CrUO4 (chromium uranate) in Pbcn, #60 / r²SCAN+U / stiffness coefficient c11: 254 GPa / stiffness coefficient c12: 163 GPa / stiffness coefficient c13: 149 GPa / stiffness coefficient c22: 308 GPa / stiffness coefficient c23: 149 GPa / stiffness coefficient c33: 272 GPa
LaAg2InF8 in P2/m / r²SCAN / stiffness coefficient c11: 90.0 GPa / stiffness coefficient c12: 61.8 GPa / stiffness coefficient c13: 50.9 GPa / stiffness coefficient c22: 150 GPa / stiffness coefficient c23: 53.3 GPa / stiffness coefficient c33: 113 GPa
KSi2BO6 in P212121 / r²SCAN / stiffness coefficient c44: 42.2 GPa / stiffness coefficient c55: 53.8 GPa / stiffness coefficient c66: 46.4 GPa
NiSb3(PO4)6 in R3, #146 / r²SCAN+U / stiffness coefficient c15: 1.3 GPa
Hf2ON2 in P1 / r²SCAN / stiffness coefficient c24: -3.1 GPa / stiffness coefficient c25: -1.5 GPa / stiffness coefficient c26: -8.2 GPa / stiffness coefficient c34: -0.1 GPa / stiffness coefficient c35: 1.4 GPa / stiffness coefficient c36: 9.0 GPa
SnNb3(PO4)6 in R3, #146 / r²SCAN / stiffness coefficient c15: 2.8 GPa
MgMn4Si8O22 in P1, #1 / r²SCAN+U / stiffness coefficient c24: -0.5 GPa / stiffness coefficient c25: -10.5 GPa / stiffness coefficient c26: 15.5 GPa / stiffness coefficient c34: -18.4 GPa / stiffness coefficient c35: -17.1 GPa / stiffness coefficient c36: 6.6 GPa
Sc5Sb3N in P63/mcm, #193 / r²SCAN / stiffness coefficient c11: 155 GPa / stiffness coefficient c12: 62.3 GPa / stiffness coefficient c13: 44.2 GPa / stiffness coefficient c33: 169 GPa / stiffness coefficient c44: 49.5 GPa
Sr2LaRuO6 in P21/c, #14 / r²SCAN / stiffness coefficient c46: 9.1 GPa
In4P6N12S in Cm / r²SCAN / stiffness coefficient c11: 115 GPa / stiffness coefficient c12: 32.7 GPa / stiffness coefficient c13: 0.4 GPa / stiffness coefficient c22: 200 GPa / stiffness coefficient c23: 20.1 GPa / stiffness coefficient c33: 175 GPa
Ba5Mg4Ag4 in I4/m, #87 / r²SCAN / stiffness coefficient c16: 1.4 GPa
Mn2NiAl3 in P4/mmm, #123 / r²SCAN / stiffness coefficient c11: 188 GPa / stiffness coefficient c12: 54.0 GPa / stiffness coefficient c13: 80.6 GPa / stiffness coefficient c33: 132 GPa / stiffness coefficient c44: 128 GPa / stiffness coefficient c66: 92.2 GPa
Ta3PdN in Cmcm, #63 / r²SCAN / stiffness coefficient c44: 33.5 GPa / stiffness coefficient c55: 87.9 GPa / stiffness coefficient c66: 128 GPa
Cu3Zn(P2O7)2 in P21/c / r²SCAN / stiffness coefficient c11: 161 GPa / stiffness coefficient c12: 22.8 GPa / stiffness coefficient c13: 52.6 GPa / stiffness coefficient c22: 59.2 GPa / stiffness coefficient c23: 37.1 GPa / stiffness coefficient c33: 171 GPa
ZnMnGa4Se8 in C2, #5 / r²SCAN+rVV10 and PBEsol+U / stiffness coefficient c44: 36.2 GPa / stiffness coefficient c55: 16.5 GPa / stiffness coefficient c66: 36.4 GPa / stiffness coefficient c15: 1.2 GPa / stiffness coefficient c25: 0.1 GPa / stiffness coefficient c35: -1.2 GPa
Sc3RhSi3 in C2/m, #12 / r²SCAN / stiffness coefficient c11: 224 GPa / stiffness coefficient c12: 79.5 GPa / stiffness coefficient c13: 55.3 GPa / stiffness coefficient c22: 208 GPa / stiffness coefficient c23: 83.9 GPa / stiffness coefficient c33: 229 GPa
V4Rh3Pt2 in C2/m, #12 / r²SCAN / stiffness coefficient c46: 13.8 GPa
Ba4Ag3Au in Pm, #6 / r²SCAN / stiffness coefficient c44: 13.7 GPa / stiffness coefficient c55: 12.5 GPa / stiffness coefficient c66: 15.4 GPa / stiffness coefficient c15: -0.3 GPa / stiffness coefficient c25: 0.2 GPa / stiffness coefficient c35: 0.5 GPa
Ba2Ga2Ge in C2/m, #12 / r²SCAN / stiffness coefficient c44: 33.6 GPa / stiffness coefficient c55: 22.1 GPa / stiffness coefficient c66: 24.6 GPa / stiffness coefficient c15: 0.1 GPa / stiffness coefficient c25: 5.7 GPa / stiffness coefficient c35: -17.0 GPa
WOF3 in P212121, #19 / r²SCAN+U / stiffness coefficient c44: 36.0 GPa / stiffness coefficient c55: 40.3 GPa / stiffness coefficient c66: 24.3 GPa
Fe6AlSi in P4/mmm, #123 / r²SCAN (remark: elastically unstable) / stiffness coefficient c11: 320 GPa / stiffness coefficient c12: 13.5 GPa / stiffness coefficient c13: 132 GPa / stiffness coefficient c33: 260 GPa / stiffness coefficient c44: 96.9 GPa / stiffness coefficient c66: -8.7 GPa
K2MnP2S6 in P21/c / r²SCAN+rVV10 / stiffness coefficient c11: 83.8 GPa / stiffness coefficient c12: 11.7 GPa / stiffness coefficient c13: 11.9 GPa / stiffness coefficient c22: 33.7 GPa / stiffness coefficient c23: 14.6 GPa / stiffness coefficient c33: 24.7 GPa
Y4NiMn3O12 in P-1, #2 / r²SCAN+U / stiffness coefficient c24: -3.2 GPa / stiffness coefficient c25: -0.6 GPa / stiffness coefficient c26: -1.6 GPa / stiffness coefficient c34: -1.3 GPa / stiffness coefficient c35: 6.9 GPa / stiffness coefficient c36: 15.7 GPa
YBi4S7 in Cm, #8 / r²SCAN+rVV10 / stiffness coefficient c11: 64.2 GPa / stiffness coefficient c12: 48.7 GPa / stiffness coefficient c13: 30.5 GPa / stiffness coefficient c22: 81.9 GPa / stiffness coefficient c23: 26.5 GPa / stiffness coefficient c33: 55.8 GPa